Crystal	Symmetry	System	Method	Remark	Result
stannite Cu₂ZnSiTe₄	I4̄2m, #121	point defect F_Te	HSE	further charges may be stable	transition level above valence band (+1/-1) 1.06 eV; transition level below conduction band (+1/-1) 0.08 eV
amorphous SnO₂	-	point defect C_O	HSE	this method missed its lab check; a learned potential made the glass; only 2 of 6 sites gave a value	standard deviation over sites of the vertical level above valence band (charge -1 to 0) 0.12 eV
K₂SnF₈	C2/m, #12	-	r²SCAN	-	energy above hull 22 meV/atom; cohesive energy 3.52 eV/atom; density 3.05 g/cm³; formation energy with spin-orbit coupling -2.430 eV/atom
Hf₄V₂In₅	P2/m, #10	-	r²SCAN	-	energy of formation -0.2 eV/atom